formula, symmetry, system, theory, result
orthorhombic CsCdAuS2, Cmme, "neutral cadmium vacancy, Cd-rich conditions", r²SCAN+rVV10, ΔE_f 3.0 eV
CsGa3S5, P21/c, -, r²SCAN+rVV10, electric field gradient V_zz at Cs 4.65 ×10²¹ V/m²; EFG asymmetry (Cs) 0.72; magnitude of C_Q(Cs) 0.386 MHz; highest nuclear quadrupole resonance frequency of cesium 0.078 MHz
monoclinic LuSbCl6, C2, -, r²SCAN+D3(BJ), m_h* (harmonic average over directions) 2.443 m₀
trigonal Ca4Ta2O9, P-3c1, -, DFT (r2SCAN), shear modulus G 57 GPa; tensile modulus 148 GPa